Calculated properties

ZnMnTeO6 in P-31c by r2SCAN+U => √⟨u²⟩ per Cartesian component for Zn at 0 K 0.045 Å, √⟨u²⟩ per Cartesian component for Mn at 0 K 0.035 Å, √⟨u²⟩ per Cartesian component for Te at 0 K 0.028 Å, √⟨u²⟩ per Cartesian component for O at 0 K 0.052 Å
Hf6SnSi in Pm-3, on the lattice of Hf6WSi by DFT-r2SCAN => ν_VRH 0.317, polycrystalline longitudinal sound velocity 4.048 km s⁻¹, vt (polycrystal) 2.095 km s⁻¹, Debye characteristic temperature from elastic data 257.8 K